Computed values

formula	space group	functional	shear modulus of elasticity [GPa]	Young's modulus of elasticity [GPa]	Poisson's ratio σ	ρ_calc [g/cm^3]	inverse volume compressibility [GPa]	A^U
Sc4AsS4	I4/m, tetragonal	DFT (r2SCAN)	53.3	131	0.23	3.49	78.7	0.44